DFT results

1. zinc-blende BeTe: DFT (r2SCAN) lattice thermal conductivity in its best direction at 300 K by the Boltzmann equation in r2SCAN 77.32 W/(m K)
2. Ba1 Mg2 S3 [#71]: DFT (r2SCAN) lattice thermal conductivity in its best direction at 300 K by the Boltzmann equation in r2SCAN 4.21 W/(m K)
3. Al2SbAs [I-42d], temperature: 300: DFT (r2SCAN) lattice thermal conductivity in its best direction at 300 K by the Boltzmann equation in r2SCAN 45.17 W/(m K), mean lattice thermal conductivity with one isotope of each element at 300 K by the Boltzmann equation in r2SCAN 44.74 W/(m K), share of the heat-carrying phonons' scattering that is by four-phonon collisions at 300 K by the Boltzmann equation in r2SCAN 15.0 %, free path beyond which half of the heat is carried at 300 K by the Boltzmann equation in r2SCAN 393.3 nm, lattice thermal conductivity along a at 300 K by the Boltzmann equation in r2SCAN 45.17 W/(m K), lattice thermal conductivity along b at 300 K by the Boltzmann equation in r2SCAN 45.17 W/(m K)
4. CdZnGe2P4 [P21212], temperature: 300: DFT (r2SCAN) lattice thermal conductivity in its best direction at 300 K by the Boltzmann equation in r2SCAN 15.61 W/(m K), mean lattice thermal conductivity with one isotope of each element at 300 K by the Boltzmann equation in r2SCAN 15.66 W/(m K), share of the heat-carrying phonons' scattering that is by four-phonon collisions at 300 K by the Boltzmann equation in r2SCAN 7.5 %, free path beyond which half of the heat is carried at 300 K by the Boltzmann equation in r2SCAN 431.8 nm, lattice thermal conductivity along a at 300 K by the Boltzmann equation in r2SCAN 15.61 W/(m K), lattice thermal conductivity along b at 300 K by the Boltzmann equation in r2SCAN 14.66 W/(m K)
5. Ag2 Mg1 Sn1 Te4 [#82], temperature: 300: DFT (r2SCAN) lattice thermal conductivity in its best direction at 300 K by the Boltzmann equation in r2SCAN 1.37 W/(m K), mean lattice thermal conductivity with one isotope of each element at 300 K by the Boltzmann equation in r2SCAN 1.29 W/(m K), share of the heat-carrying phonons' scattering that is by four-phonon collisions at 300 K by the Boltzmann equation in r2SCAN 27.1 %, free path beyond which half of the heat is carried at 300 K by the Boltzmann equation in r2SCAN 82.4 nm, lattice thermal conductivity along a at 300 K by the Boltzmann equation in r2SCAN 1.25 W/(m K), lattice thermal conductivity along b at 300 K by the Boltzmann equation in r2SCAN 1.25 W/(m K)
6. Ge1 In2 Mg1 N4 [#82], temperature: 300, grain: 20: r2SCAN+rVV10 lattice thermal conductivity in its best direction at 300 K by the Boltzmann equation in r2SCAN 46.91 W/(m K), mean lattice thermal conductivity with one isotope of each element at 300 K by the Boltzmann equation in r2SCAN 46.78 W/(m K), share of the heat-carrying phonons' scattering that is by four-phonon collisions at 300 K by the Boltzmann equation in r2SCAN 3.3 %, free path beyond which half of the heat is carried at 300 K by the Boltzmann equation in r2SCAN 305.4 nm, lattice thermal conductivity along a at 300 K by the Boltzmann equation in r2SCAN 46.91 W/(m K), lattice thermal conductivity along b at 300 K by the Boltzmann equation in r2SCAN 46.91 W/(m K)